First-principles data

r2SCAN+rVV10 with HSE06 band edges predicts that a vacancy on the lanthanum sublattice in CuGeLa3Se7 (P6_3, hexagonal) (remark: further charges may be stable) has an E(2-/3-) - E_VBM of 1.05 eV and an E_CBM - E(2-/3-) of 1.09 eV.
DD-RSH-CAM gives In on Cd's site in CdZnTe2 (I-42d) (remark: further charges may be stable) an E(1+/1-) - E_VBM of 2.11 eV and an E_CBM - E(1+/1-) of 0.20 eV.
r2SCAN with HSE06 band edges gives Si on N's site in MgCN2 (R-3m) (remark: further charges may be stable) an E(3+/1+) - E_VBM of 1.40 eV, an E_CBM - E(3+/1+) of 3.68 eV, an E(0/1-) - E_VBM of 3.37 eV and an E_CBM - E(0/1-) of 1.72 eV.
r2SCAN with HSE06 band edges gives terbium replacing calcium in AlCaO5Ta (C2/c, monoclinic) (remark: further charges may be stable; 4f levels left out) an E(1+/0) - E_VBM of 4.80 eV and an E_CBM - E(1+/0) of 0.74 eV.
r2SCAN with HSE06 band edges gives carbon replacing phosphorus in ordered Ga0.2Al0.8P (Imm2, orthorhombic) (site 4d at 0 0.3 0.75) an E(0/1-) - E_VBM of 0.07 eV and an E_CBM - E(0/1-) of 2.20 eV.
DD-RSH-CAM gives a vacancy on the fluorine sublattice in F6SnZr (P2/c, monoclinic) (site 4g at 0.11 0.2 0.03) (remark: further charges may be stable) an E(1+/1-) - E_VBM of 5.03 eV and an E_CBM - E(1+/1-) of 1.54 eV.
HSE06 gives a vacancy on the silicon sublattice in O4SiZr (I4_1/amd, tetragonal) (remark: the host may rearrange around v_Si(-1); v_Si can rearrange into a lower defect) an E(1-/4-) - E_VBM of 2.93 eV and an E_CBM - E(1-/4-) of 3.52 eV.
DD-RSH-CAM gives oxygen on the nitrogen site in GaNO2Zn2 (Cmc2_1, orthorhombic) an E(1+/0) - E_VBM of 3.50 eV and an E_CBM - E(1+/0) of 0.03 eV.
r2SCAN with HSE06 band edges gives interstitial Mg in Mg2GeO4 (Fd-3m) (remark: further charges may be stable) an E(2+/0) - E_VBM of 3.91 eV and an E_CBM - E(2+/0) of 1.31 eV.
DD-RSH-CAM gives antimony on the tellurium site in LaSbSrTe (R3m, rhombohedral) an E(0/1-) - E_VBM of 0.03 eV and an E_CBM - E(0/1-) of 0.90 eV.
DD-RSH-CAM gives a vacancy on the oxygen sublattice in Ga4O8Ti (C2/m, monoclinic) (site 4i at 0.17 0 0.22) (remark: further charges may be stable) an E(2+/1+) - E_VBM of 4.42 eV, an E(1+/0) - E_VBM of 5.04 eV and an E_CBM - E(1+/0) of 0.82 eV.
HSE06 gives interstitial N in Ca6GaN5 (P63/mcm) an E(2+/1+) - E_VBM of 0.20 eV, an E_CBM - E(2+/1+) of 1.43 eV, an E(1+/0) - E_VBM of 1.59 eV and an E_CBM - E(1+/0) of 0.04 eV.